{"compound": "BeSiN2", "space_group": "Pmc21", "system": "temperature: 300, grain: 20", "method": "r2SCAN", "lattice thermal conductivity along c at 300 K by the Boltzmann equation in r2SCAN [W/(m K)]": 168.88}
{"compound": "BaLu2ZnO5", "space_group": "Pnma", "system": "temperature: 300", "method": "r2SCAN", "lattice thermal conductivity along c at 300 K by the Boltzmann equation in r2SCAN [W/(m K)]": 4.36}